| Crystal | System | Method | Remark | Highest zone-center phonon frequency [cm-1] |
|---|---|---|---|---|
| AlB2-type TiB2 | -1% isotropic strain within the (0001) plane | r²SCAN | without LO-TO splitting | 934 |